formula & symmetry & theory & remark & net magnetic moment [μB per formula unit] \\
\hline
Mn$_{2}$Fe$_{2}$PdNi & Amm2 & HSE12s & another spin order may be lower & 15.03 \\
AgBiTe2 & P3m1 & rev-vdW-DF2 & - & 0.00 \\
TiV$_{3}$Zn$_{2}$C$_{2}$ & P3m1 & r²SCAN & - & 0.00 \\
MgMnGe2N4 & Cm & PBE & not the ground state & 4.96 \\
Mn2SbVO6 & P21/c & r²SCAN & not the ground state & 12.0 \\
RbCu2F6 & I41/amd & r²SCAN+rVV10 & - & 0.00 \\
AgCoP & F-43m & PBEsol+SOC & another spin order may be lower & 1.01 \\
KSiF$_{5}$·H$_{2}$O & Cm & r²SCAN+rVV10 & - & 0.00 \\
BiSbCl$_{4}$ & I4 & r²SCAN+rVV10 & - & 0.00 \\
Sr$_{2}$AgCu$_{2}$V$_{3}$O$_{12}$ & C2/c & r²SCAN+U & the magnetic order is undecided & 1.0 \\
Cs$_{4}$EuCl$_{6}$ & R-3c & r²SCAN+rVV10 & - & 7.00 \\
Fe$_{5}$Ti$_{2}$O$_{10}$ & P1 & r²SCAN+U & - & 0.00 \\
Li$_{2}$AgTaTe$_{4}$ & P2/m & r²SCAN & - & 0.00 \\
In(NO$_{2}$)Cl$_{2}$ & Imm2 & rev-vdW-DF2 & - & 0.00 \\
Mn$_{4}$FeRu$_{3}$Ni$_{4}$Ga$_{4}$ & P-43m & HSE06 & another spin order may be lower & 22.38 \\
InGaTe$_{2}$ & Pnnm & HSE06 & - & 0.00 \\